DFT results

[PET-OMat-S (machine-learned potential)] Al2ZrO5 (Cmcm): volume of the conventional unit cell = 366.9 Å³, number of formula units Z = 4, volume per atom = 11.47 Å³
[HISS] Cd2Sn2SSe3 (Pmm2): volume of the conventional unit cell = 195.9 Å³, number of atoms in the cell = 8
[DFT-LDA] CH3Cl (P21/c): volume of the conventional unit cell = 212.9 Å³, number of atoms in the cell = 20
[MS2] B8 magnesium telluride: volume of the conventional unit cell (4 atoms) = 103.5 Å³, volume per atom = 25.88 Å³
[GGA-PBEsol] triclinic TiAl₇O₁₂ (P1): volume of the conventional unit cell = 172.0 Å³, number of atoms in the cell = 20
[r²SCAN] tetragonal Cs₂AlH₅ (P4/mmm): volume of the conventional unit cell (Z = 1) = 159.2 Å³
[r²SCAN] Ni2AsTe2 (P63/mmc): volume of the conventional unit cell (10 atoms) = 210.3 Å³
[PET-MAD-S 1.6 (machine-learned potential)] CuHfF6 (P-1) (remark: doubtful): volume of the conventional unit cell (Z = 1) = 108.2 Å³
[OFR2] tetragonal LaCu₂GaGe (I4mm): volume of the conventional unit cell = 177.6 Å³, number of atoms in the cell = 10
[GGA-PBEsol] LaTlS2 (R-3m): volume of the conventional unit cell (hexagonal axes, 12 atoms) = 336.2 Å³
[r²SCAN] half-Heusler MnIrSb: volume of the conventional unit cell = 228.6 Å³, number of formula units Z = 4
[r²SCAN+D3(BJ)] tetragonal RbCl₂ (I4/mmm): volume of the conventional unit cell = 404.7 Å³, number of formula units Z = 4